{"formula": "orthorhombic C1 Si2 Sn1", "sg": "No. 25", "xc": "PET-OMat-S (machine-learned potential)", "lowest optical-branch frequency at the BZ center (negative for an imaginary mode) [cm-1]": -350.1}